DFT results

According to r²SCAN, Zr3Zn4Ga2 (space group C2/m) has a formation energy of -0.5 eV per atom. According to r2SCAN+U+rVV10, MnGeO3 (space group C2/c) has a formation energy of -2.0 eV per atom. According to LAK, Co2HfSi2 (space group I4/mmm) (remark: doubtful: it includes the strain energy of another functional's geometry) has a formation energy of -0.5 eV per atom. At the HSE level, Al4GaN5 (space group I-4, #82) shows a formation energy of -1.3 eV per atom. According to r2SCAN+D3(BJ)-ATM, Ag2BaGa4Pd (space group R-3m, #166) has a formation energy of -0.3 eV per atom. At the r2SCAN+rVV10 level, As2BaLaSe6 (space group P21/c, #14) shows a formation energy of -1.2 eV per atom. At the r2SCAN+rVV10 level, Cs3LiPu2Se6 (space group C2/m) shows a formation energy of -1.6 eV per atom. At the r²SCAN level, V3Ta2Al (space group P4/mmm) shows a formation energy of -0.1 eV per atom. At the LAK level, K2O6TiZr (space group P2/m, #10) (2:2 superlattice) (remark: doubtful: it includes the strain energy of another functional's geometry) shows a formation energy of -2.7 eV per atom. According to r²SCAN, Na2TiGeS5 (space group Cmc21) has a formation energy of -1.1 eV per atom. At the r²SCAN level, IrNiSi (space group Pnma, #62) shows a formation energy of -0.5 eV per atom. At the r²SCAN level, Sc2SnZn (space group P4/mmm, #123) shows a formation energy of -0.5 eV per atom. At the r²SCAN level, CuGa4PdSr2 (space group Amm2, #38) shows a formation energy of -0.5 eV per atom. According to DFT-LDA, ZrGe (zirconium monogermanide) (space group P63/mmc, #194) has a formation energy of -0.8 eV per atom. At the r²SCAN level, MoPdCo2Ge2 (space group P4mm) shows a formation energy of -0.1 eV per atom. Experiment gives Mn3N2 (I4/mmm) a formation enthalpy of -191.6 kJ/mol (η, 298 K). According to r2SCAN+rVV10, eta-trimanganese dinitride (space group I4/mmm, #139) has a formation energy of -0.6 eV per atom. At the rSCAN level, GaAlB2Sb4 (space group Cm) (remark: doubtful: it includes the strain energy of another functional's geometry) shows a formation energy of 0.2 eV per atom. According to r2SCAN+rVV10, Ni6Si4Zr (space group P-6m2, #187) has a formation energy of -0.7 eV per atom. According to r²SCAN, Ga2Ge5Ni4 (space group R-3m, #166) has a formation energy of -0.2 eV per atom. At the r²SCAN level, CrSi2Zr6 (space group P-62m, #189) shows a formation energy of -0.4 eV per atom. At the r2SCAN+U level, NiO4VZn (space group C2221, #20) shows a formation energy of -1.9 eV per atom. At the r²SCAN level, C5Ta4W (space group R3m, #160) shows a formation energy of -0.1 eV per atom. According to HSE, NiPd2Si6 (space group P-3m1, #164) has a formation energy of -0.2 eV per atom. According to r²SCAN, Ag2O4SnSr (space group P-1, #2) has a formation energy of -1.6 eV per atom.